Computed values

When HfSrO3 (#99) is calculated with r²SCAN, the splitting of the top two valence bands is 0.00 eV.
We ran r²SCAN on CuYSb2 (#129) and found that its volume-specific absorption cross-section σ_abs/V of a small sphere in H₂O (400–700 nm) is 13 μm²/μm³ and its volume-specific absorption cross-section σ_abs/V of a small sphere in H₂O (700–1350 nm) is 6.0 μm²/μm³.